## AgCu2GeSe4 (I-42m, tetragonal)
r2SCAN results
small-sphere absorption in water over the 400–700 nm range: 10 μm²/μm³
small-sphere absorption in water over the 700–1350 nm range: 13 μm²/μm³

## monoclinic zirconium dioxide (P21/c, monoclinic), Zr vacancy defect neighboring Cl replacing O
HSE06 results
remark: Cl_O–v_Zr can rearrange into a lower defect
charge-state transition level (-1/-3) referenced to the VBM: 2.01 eV
charge-state transition level (-1/-3) under the CBM: 3.19 eV

## EuBrCl (Pnma, orthorhombic)
r²SCAN+rVV10 results
local magnetic moment on Eu: 6.88 μ_B

## Cs3V2Cl9 (P63/mmc, hexagonal)
r²SCAN+U+rVV10 results
heat of formation: -1.94 eV/atom